Calculated properties

Task: estimate the optB88-vdW result for NiSiO3 (C2/c) (remark: other calculations of this phase find no net moment).
Answer: total magnetic moment 2.0 μB per formula unit